r²SCAN gives M-fergusonite praseodymium niobate (evaluated at temperature T = 300 K) a lattice thermal conductivity of 3.6 W/(m K), an isotopically pure lattice thermal conductivity of 3.6 W/(m K), a lattice thermal conductivity in 100 nm grains of 3.0 W/(m K), a lattice thermal diffusivity of 1.6 mm²/s, an isochoric heat capacity of 2.33 MJ/(m³ K) and a heat capacity weighted anharmonic linewidth percent of frequency of 2.8. r²SCAN predicts that ScIr2Si2 (P4/nmm) has a states at the Fermi level per eV per atom of its element (Sc 3d) of 0.77, a states at the Fermi level per eV per atom of its element (Ir 5d) of 0.31 and a states at the Fermi level per eV per atom of its element (Si 3p) of 0.28. r2SCAN+U predicts that Na2CaNiF6 (P21/c) has a volume of 13 Å³/atom. HSE predicts that Sc(NH3)3Cl3 (P-1) has a calculated band gap of 5.8 eV. r2SCAN+rVV10 gives Er2CI2 (P-3m1) an energy of formation of -1.2 eV/atom. r²SCAN gives Ca2AuGa3 (Fmmm) a resistivity times mean free path along worst axis of 22.2 ×10⁻¹⁶ Ω m². r2SCAN+rVV10 predicts that CdCl2·H2O (Cmcm) has an electrons per atom (filled shells, Cl 3p) of 5.6 and a band centre from the valence band top (filled shells, Cl 3p) of -1.48 eV. HSE06 with spin–orbit coupling gives hole transport in rock-salt yttrium antimonide (Fm-3m) a Seebeck coefficient at 300 K (doping 1e+18 per cm³) of -9 μV/K, a Seebeck coefficient at 300 K (doping 1e+19 per cm³) of -8 μV/K, a Seebeck coefficient at 300 K (doping 1e+20 per cm³) of -8 μV/K and a Seebeck coefficient at 300 K (doping 1e+21 per cm³) of 6 μV/K. r²SCAN predicts that CrCo2Zn (P4/mmm) has an electrons per atom (filled shells, Cr 3d) of 5.2, a band centre from the Fermi level (filled shells, Cr 3d) of -2.33 eV, an electrons per atom (filled shells, Co 3d) of 7.8, a band centre from the Fermi level (filled shells, Co 3d) of -2.39 eV, an electrons per atom (filled shells, Zn 3d) of 10 and a band centre from the Fermi level (filled shells, Zn 3d) of -7.29 eV. vdW-DF2 gives Sn2HfO4 (P42/mbc) a calculated smallest direct gap of 2.105 eV. r²SCAN predicts that the barium hydroxybromide (001) surface (Pnma) (Br termination above BaH, from the bulk band edges) has a surface ionization energy of 6.4 eV. r2SCAN+U gives CaFeV(P2O7)2 (P1) a nearest neighbours (P–O) of 1.49 Å, a nearest neighbours (Fe–O) of 1.95 Å, a nearest neighbours (V–O) of 1.95 Å and a nearest neighbours (Ca–O) of 2.33 Å. r2SCAN+rVV10 predicts that Ba3SrSb2 (Immm) has a bulk modulus of 28 GPa. HSE06 with spin–orbit coupling gives the interface of InAs with ZnTe0.875Se0.125, coherently strained to (110)-oriented InAs (remark: this method failed a lab check: barrier for electrons) an electron barrier from the first layer into the second of 1.339 eV. r2SCAN+rVV10 predicts that Pd2ZrTe3 (P21/m) has a wavelength (dip in reflectance) of 730 nm and a reflectance (dip in reflectance) of 26 %. r²SCAN predicts that the lanthanum 3d core state in La6Mg23Sb (Fm-3m) (reference: fcc lanthanum, in space group 225) has an initial state part of the shift of 0.48 eV.